First-principles data

Within r2SCAN+rVV10, monoclinic NiPtS4 (space group P2/m) is found to have a rms displacement at 298 K (S, a) of 0.082 Å, a rms displacement at 298 K (S, b) of 0.079 Å and a rms displacement at 298 K (S, c) of 0.104 Å.

Within MACE-MPA-0 (machine-learned potential), cubic Hf2NbPt (space group Fm-3m) is found to have a formation energy of -0.50 eV per atom.

Within SevenNet-0 (machine-learned potential), monoclinic CdCu2SnTe3Se (space group Cm) is found to have a lowest optical phonon at the zone centre (negative if imaginary) of 42.80 cm⁻¹.

Within r2SCAN+U, monoclinic HgMn4Cl8 (space group C2/m) is found to have a mean Bader charge (Hg) of 0.03 e, a mean Bader charge (Mn) of 1.46 e and a mean Bader charge (Cl) of -0.74 e.

Within DFT-LDA, tetragonal CaCo2SiP (space group I4mm) is found to have a calculated band gap of 0.00 eV.

orthorhombic Sn3Se4 (space group Pbam) (at the lattice parameters of Pb3Se4) was studied in DFT (PBEsol), where its mean distance to the nearest neighbour equals 2.738 Å and its mean distance from the Sn site to its first shell of neighbours equals 2.997 Å.

the ZnMgS (Zn content 68.75%)–CdS heterointerface grown on GaAs(001) was studied in HSE06 + spin-orbit coupling, where its electron barrier from the first layer into the second equals -1.100 eV, its hole barrier from the first layer into the second equals -0.208 eV, its calculated first layer's gap equals 3.350 eV and its calculated second layer's gap equals 2.043 eV.

cubic CaPb3 (space group Pm-3m) was studied in HSE06 + spin-orbit coupling, where its undoped Seebeck coefficient (300 K) equals -13 μV/K, its undoped Seebeck coefficient (600 K) equals -28 μV/K and its undoped Seebeck coefficient (900 K) equals -27 μV/K.

Na4CaFe4(PO4)6 (space group C2) was studied in r2SCAN+U, where its field gradient Vzz (Ca) equals 2.67 ×10²¹ V/m², its field gradient's asymmetry (Ca) equals 0.77, its quadrupole coupling size (Ca) equals 2.64 MHz and its highest NQR line (Ca) equals 0.530 MHz.

tetragonal SrRhGeH (space group P4/nmm) was studied in DFT (r2SCAN), where its nearest neighbours (Rh–Ge) equals 2.44 Å and its nearest neighbours (Sr–H) equals 2.46 Å.

Within DFT (r2SCAN), rhombohedral LaYMg2Ag4 (space group R-3m) is found to have a bulk modulus of 60 GPa.

Within r2SCAN+rVV10, monoclinic Tl2BeBr4 (space group P21/m) is found to have an electrons per atom (filled shells, Tl 6s) of 1.9, a band centre from the valence band top (filled shells, Tl 6s) of -3.32 eV, an electrons per atom (filled shells, Tl 6p) of 0.8, an electrons per atom (filled shells, Br 4p) of 5.3 and a band centre from the valence band top (filled shells, Br 4p) of -1.73 eV.